DFT results

Task: estimate the r²SCAN result for RbClO4 (space group Pnma).
Answer: dNN(Cl–O) 1.44 Å and dNN(Rb–O) 2.98 Å

Task: estimate the PBEsol0 result for SnC (tin carbide) (space group P3m1, No. 156) (under biaxial strain of +2.4% in the (0001) plane, other dimensions fixed).
Answer: computed electronic band gap 1.87 eV

Q: What does r²SCAN give for LaTc2C2 (space group Fddd, No. 70)?
A: The interband contribution to ε2 at 3 eV is 16 and the interband contribution to ε2 at 5 eV is 9.6.

Q: What does r²SCAN give for Zr3PtC (space group Cmcm)?
A: The reflection dip wavelength λ_dip is 390 nm and the reflectance at the dip is 35 %.

Task: estimate the r²SCAN result for the 189Os Mössbauer resonance in Li2Nb2OsIrGa2 (space group P-4m2, No. 115).
Answer: osmium isomer shift δIS (rel. to Ir-189 source) -0.89 mm/s

Q: What does r²SCAN give for La4Cd2TlIn (space group R-3m, No. 166)?
A: The magnetisation μ0M is 0.084 T and the P(EF) is 2 %.

Task: estimate the r²SCAN result for PdPbCl6 (space group R-3m, No. 166).
Answer: me* 0.38 m₀

Q: What does r2SCAN+rVV10 give for ordered Ba1.5Ca0.5Pd (space group C2/m, No. 12)?
A: The average Ba Bader charge is 0.86 e, the average Ca Bader charge is 0.94 e and the average Pd Bader charge is -1.76 e.

Q: What does r²SCAN give for La2Zn3InAl4 (space group P-4m2)?
A: The magnitude of the In quadrupole coupling constant is 171 MHz and the highest In NQR frequency is 28.5 MHz.

Q: What does HSE06 + SOC give for hole transport in Sr2Bi (space group I4/mmm, No. 139)?
A: The thermoelectric power at 900 K and a carrier density of 1e+18 cm⁻³ is -26 μV/K, the thermoelectric power at 900 K and a carrier density of 1e+19 cm⁻³ is -25 μV/K, the thermoelectric power at 900 K and a carrier density of 1e+20 cm⁻³ is -13 μV/K and the thermoelectric power at 900 K and a carrier density of 1e+21 cm⁻³ is 49 μV/K.

Q: What does r²SCAN give for Zn3Al2 (space group R-3m, No. 166)?
A: The V/N is 15.1 Å³/atom.

Q: What does r2SCAN+U shifted to the HSE06 gap give for LiScVO4 (space group Imma, No. 74)?
A: The n∞ is 2.04, the electronic dielectric constant is 4.16, the real part of the complex refractive index at 589 nm is 2.10, the long-wavelength birefringence is 0.161, the 589 nm birefringence is 0.183 and the Abbe number is 24.

Task: estimate the vdW-DF-cx+SOC result for PuNiC2 (space group Amm2).
Answer: magnetic moment per atom 1.18 μ_B/atom

Q: What does r²SCAN give for ScIrAl2 (space group Cmcm, No. 63)?
A: The 3d orbital population per Sc atom (occupied states) is 1.7, the scandium 3d band centre (filled states only, Fermi level at zero) is -2.22 eV, the 5d orbital population per Ir atom (occupied states) is 8.2, the iridium 5d band centre (filled states only, Fermi level at zero) is -3.10 eV, the 3p orbital population per Al atom (occupied states) is 2.3 and the aluminum 3p band centre (filled states only, Fermi level at zero) is -3.31 eV.

Q: What does HSE give for the (100) surface of MgZn3F8 (space group Cm) (ending in F over Zn and F, from the bulk band edges)?
A: The surface ionization energy is 9.68 eV.

Q: What does r²SCAN give for Sr3Pt3In (space group C2/m)?
A: The average volume of strontium atoms by Bader partitioning is 20.1 Å³, the average volume of platinum atoms by Bader partitioning is 33.6 Å³ and the average volume of indium atoms by Bader partitioning is 22.0 Å³.

Task: estimate the r²SCAN result for Y6O8(O2) (space group C2/m, No. 12).
Answer: computed minimum vertical gap between the valence and conduction bands 4.80 eV

Task: estimate the r2SCAN+rVV10 shifted to the HSE06 gap result for PtS2 (platinum disulfide) (space group P21/c, No. 14).
Answer: computed absorption onset energy minus bandgap 0.19 eV, direct-transition absorption onset at α = 10 × 10⁴ cm⁻¹ 3.03 eV, α_dir(589 nm) 0.00 per μm and ideal solar conversion efficiency of a 0.5 micron thick PV cell without phonon-assisted absorption 9.9 %

Task: estimate the r²SCAN result for a random alloy of Y0.5Bi0.5F3 (space group Pnma).
Answer: E_form -3.54 eV atom⁻¹

Task: estimate the r2SCAN+U shifted to the HSE06 gap result for CaMn2O4 (space group Pnma).
Answer: computed absorption onset energy minus bandgap 0.01 eV, direct-transition absorption onset at α = 10 × 10⁴ cm⁻¹ 3.19 eV, α_dir(589 nm) 2.2 per μm and ideal solar conversion efficiency of a 0.5 micron thick PV cell without phonon-assisted absorption 25.7 %

Q: What does r2SCAN with HSE06 band edges give for a Ca monovacancy (VCa) in dolomite calcium magnesium carbonate (space group R-3, No. 148) (at the chemical potential limit most favorable to the defect)?
A: The formation energy (EF = Eg/2) is 0.38 eV.

Task: estimate the r²SCAN result for Sc2Au2In (space group P4/mbm, No. 127).
Answer: 11 component of the elastic stiffness tensor in Voigt notation 161 GPa, 12 component of the elastic stiffness tensor in Voigt notation 87.1 GPa, 13 component of the elastic stiffness tensor in Voigt notation 78.8 GPa, 33 component of the elastic stiffness tensor in Voigt notation 138 GPa, 44 component of the elastic stiffness tensor in Voigt notation 57.1 GPa and 66 component of the elastic stiffness tensor in Voigt notation 52.7 GPa

Q: What does HISS give for Er2BiSe (space group R-3m, No. 166)?
A: The computed electronic band gap is 0.00 eV.

Task: estimate the r²SCAN result for Zn2PbO4 (space group Fd-3m, No. 227).
Answer: density ρ 7.844 g/cm³, average nearest-neighbor distance 2.090 Å, length of lattice vector a 8.797 Å and mean Zn-site bond distance (CN = 6) 2.099 Å

Q: What does r2SCAN+rVV10 give for Bi3Te2Se (space group P-3m1, No. 164)?
A: The bare plasma frequency ωpl is 0.54 eV, the square root of the mean-square Fermi velocity is 3.07 ×10⁵ m/s, the product of electrical resistivity ρ and carrier mean free path λ is 592 ×10⁻¹⁶ Ω m², the minimum plasma energy ħω_p is 0.32 eV, the max. plasma freq. is 0.62 eV and the resistivity–mean free path product along the best axis is 454 ×10⁻¹⁶ Ω m².

Q: What does r2SCAN+rVV10 give for sudovikovite (platinum diselenide)?
A: The computed band-gap energy (incl. SOC) is 0.00 eV.
Experimentally, PtSe2 (1T, P-3m1) has a band gap of 0.62 eV (film, bilayer, scanning tunneling spectroscopy).

Q: What does r²SCAN give for Sc2AuB3 (space group P-3m1, No. 164)?
A: The modulus of elasticity in shear is 108 GPa and the Young's modulus (Y) is 264 GPa.

Task: estimate the GGA-PBEsol result for the (001) facet of Y2Pt2In3 (space group C2/m, No. 12) (6.8 Å thick).
Answer: surface energy γ 1.10 J/m^2

Q: What does r²SCAN give for NiPd2Pt (space group C2/m, No. 12)?
A: The Vzz(Ni) is 2.98 ×10²¹ V/m², the Ni-site field-gradient asymmetry parameter is 0.06, the magnitude of the Ni quadrupole coupling constant is 11.7 MHz, the highest Ni NQR frequency is 5.84 MHz and the Vzz(Pd) is 2.03 ×10²¹ V/m².

Task: estimate the r2SCAN+rVV10 result for In2P2O7 (space group P21/c, No. 14).
Answer: computed electronic band gap 4.03 eV

Task: estimate the r2SCAN + SOC result for PdPtS2 (space group Pmmm) (remark: The undoped crystal's own electrons and holes change the coefficient by 10 μV/K or more up to 10¹⁹ per cm³ at 300 K, up to 10²⁰ at 600 K and up to 10²⁰ at 900 K, and the second set's often at heavier doping and lower temperature too. Those values hang on the gap, and on giving electrons and holes the same relaxation time. r2SCAN usually makes a gap too narrow. HSE06 gives these bands a gap of 0.96 eV).
Answer: Seebeck coefficient along a at zero doping and T = 300 K 258 μV/K, Seebeck coefficient along a at zero doping and T = 600 K 157 μV/K, Seebeck coefficient along a at zero doping and T = 900 K 105 μV/K, b-axis Seebeck coefficient αb (undoped, T = 300 K) 11 μV/K, b-axis Seebeck coefficient αb (undoped, T = 600 K) -44 μV/K and b-axis Seebeck coefficient αb (undoped, T = 900 K) -56 μV/K

Q: What does MACE-MPA-0 (machine-learned potential) give for RbCeS2 (space group R-3m, No. 166) (+2.4% strain applied along the [1-100] axis)?
A: The frequency of the lowest Γ-point optical mode (negative values denote imaginary frequencies) is 63.11 1/cm.